{"formula": "Hf2ON2", "sg": "Immm", "xc": "evGW0", "theoretical band gap [eV]": 2.2}
{"formula": "Y8SiAs4S3", "sg": "R-3m", "case": "(0001) facet, outermost layer 4 Y, subsurface 4 As", "xc": "r2SCAN", "work function [eV]": 3.8}
{"formula": "BiAg5F8", "sg": "I-4m2", "case": "negative charge carriers (e⁻)", "xc": "HSE06 + SOC", "Seebeck coefficient at 300 K (doping 1e+18 per cm³) [μV/K]": -588, "Seebeck coefficient at 300 K (doping 1e+19 per cm³) [μV/K]": -390, "Seebeck coefficient at 300 K (doping 1e+20 per cm³) [μV/K]": -196, "Seebeck coefficient at 300 K (doping 1e+21 per cm³) [μV/K]": -47}
{"formula": "Na8CsB21O36", "sg": "I-4", "case": "N substitutional on O (N_O), Wyckoff position 8g (0.07, 0.2, 0.53), chemical potential limit giving the lowest defect formation energy", "xc": "r2SCAN with HSE06 band edges", "formation energy with Fermi level at valence band top (charge +2) [eV]": 2.66, "formation energy with Fermi level at valence band top (charge +1) [eV]": 2.27, "formation energy with Fermi level at valence band top (charge 0) [eV]": 2.65, "formation energy with Fermi level at valence band top (charge -1) [eV]": 5.36}